Crystal & Symmetry & Case & Method & Remark & Result \\
\hline
Mn2TiO6 & P-31m & (10-10) slab, top layer half a layer of MnO2, then half a layer of MnO2 and TiO2 & r2SCAN+U & - & filled surface states above valence top 0.62 eV; empty surface states below conduction bottom 0.15 eV; tensile surface stress averaged over directions -1.1 N/m \\
BaO3 & Aea2 & (010) slab, top layer O, then BaO & DFT (r2SCAN) & - & filled surface states above valence top 0.14 eV; tensile surface stress averaged over directions 0.7 N/m \\
calcium zirconate & R-3 & (01-12) slab, top layer O, then O and Ca & DFT (r2SCAN) & - & filled surface states above valence top 0.39 eV; empty surface states below conduction bottom 0.50 eV; tensile surface stress averaged over directions 0.1 N/m \\
CaYCuSe3 & Cmcm & (010) slab, top layer Ca, then 2 Se & DFT (r2SCAN) & - & filled surface states above valence top 0.21 eV; tensile surface stress averaged over directions -0.8 N/m \\
Sb4(P2Se6)3 & P21/c & (10-4) surface, ending in Se over Se and Se & r2SCAN+rVV10 & - & filled surface states above valence top 0.15 eV; tensile surface stress averaged over directions 0.1 N/m \\
delta-germanium disulfide & I41/acd & (110) slab, top layer half a layer of S, then GeS & r2SCAN+rVV10 & - & filled surface states above valence top 0.71 eV; empty surface states below conduction bottom 0.58 eV; tensile surface stress averaged over directions 0.1 N/m \\
Ho3CuSiS7 & P63 & (11-20) surface, ending in Ho (out of HoS) over Ho, S (out of HoS) and S & DFT (r2SCAN) & 4f levels left out & filled surface states above valence top 0.14 eV; empty surface states below conduction bottom 0.52 eV; tensile surface stress averaged over directions 0.2 N/m \\
AgMg2GaS4 & I-42m & (101) surface, ending in half a plane of Ag over S & DFT (r2SCAN) & - & filled surface states above valence top 0.35 eV; tensile surface stress averaged over directions -0.2 N/m \\